Crystal & Space group & Case & Method & N(E) within ~0.4 eV of E_F [states/eV per atom] \\
\hline
Co3Si & P63/mmc & Sn substituting for Co, 1 in 18 & DFT-PBEsol & 1.295 \\